DFT results

At the GGA-PBEsol level, Al2 Ga1 P2 Sb1 (I-4m2) shows a minimum optical phonon frequency ω_min at the Γ point (imaginary modes negative) of 71.25 cm-1.

At the r2SCAN meta-GGA level, C2 Hg1 O6 Sr1 (R-3) shows a minimum optical phonon frequency ω_min at the Γ point (imaginary modes negative) of 14.34 cm-1.

At the r2SCAN meta-GGA level, tantala (Cmmm) ([001], [100] shear strain component = +1.5%) shows a minimum optical phonon frequency ω_min at the Γ point (imaginary modes negative) of -32.84 cm-1, a direction-averaged optical dielectric constant of 4.886 and a directionally averaged long-wavelength refractive index of 2.211. Experiment gives unstrained Ta2O5 (phase not stated) an electronic permittivity of 4.84 (from refractive index squared) and a refractive index of 2.28 (at 400 nm).

According to BEEF-vdW, 1T-niobium ditelluride (P-3m1) has a minimum optical phonon frequency ω_min at the Γ point (imaginary modes negative) of 102.8 cm-1.

According to GGA-PBEsol, Ga1 O4 Sc1 Zn1 (R3m) (+1.5% biaxial strain in (0001), no Poisson relaxation) has a minimum optical phonon frequency ω_min at the Γ point (imaginary modes negative) of 102.6 cm-1, a direction-averaged optical dielectric constant of 4.508, a directionally averaged long-wavelength refractive index of 2.123 and a birefringence (ne − no) of -0.021.

According to r2SCAN meta-GGA, Fr2SnCl4 (I4/mmm) (remark: doubtful) has a minimum optical phonon frequency ω_min at the Γ point (imaginary modes negative) of -54.56 cm-1.

According to GGA-PBEsol, As3 B1 In4 Sb2 (Cm) has a minimum optical phonon frequency ω_min at the Γ point (imaginary modes negative) of 31.99 cm-1.

At the MACE-MPA-0 (machine-learned potential) level, Au1 Ba1 Pt1 Zn2 (I4mm) shows a minimum optical phonon frequency ω_min at the Γ point (imaginary modes negative) of 53.98 cm-1.

At the HSE12s level, Ag1 Rh2 Zr1 (P4/mmm) shows a minimum optical phonon frequency ω_min at the Γ point (imaginary modes negative) of 113.0 cm-1.

According to GAM, alpha-YSF (P4/nmm) has a minimum optical phonon frequency ω_min at the Γ point (imaginary modes negative) of 99.61 cm-1, a direction-averaged optical dielectric constant of 5.483 and a directionally averaged long-wavelength refractive index of 2.341.

According to SG4, In2 La3 (Immm) has a minimum optical phonon frequency ω_min at the Γ point (imaginary modes negative) of 19.84 cm-1.

According to r2SCAN meta-GGA, Eu1 La1 Pt2 Zn2 (P-3m1) has a minimum optical phonon frequency ω_min at the Γ point (imaginary modes negative) of 59.01 cm-1.

According to GFN1-xTB (tight binding), In4P3As (P3m1) has a minimum optical phonon frequency ω_min at the Γ point (imaginary modes negative) of 29.03 cm-1.

According to HSE06 hybrid DFT, ordered CaIn1.5Ga0.5Te4 (Pm) (biaxial ε∥ = +3.6%, (010) plane) has a minimum optical phonon frequency ω_min at the Γ point (imaginary modes negative) of 21.49 cm-1.

According to GGA-PBEsol, Ca3 O9 W2 (R-3m) has a minimum optical phonon frequency ω_min at the Γ point (imaginary modes negative) of -155.3 cm-1, a direction-averaged optical dielectric constant of 5.197, a directionally averaged long-wavelength refractive index of 2.280 and a birefringence (ne − no) of -0.117.

At the SevenNet-0 (machine-learned potential) level, CdZn3TeSSe2 (Amm2) shows a minimum optical phonon frequency ω_min at the Γ point (imaginary modes negative) of 29.92 cm-1.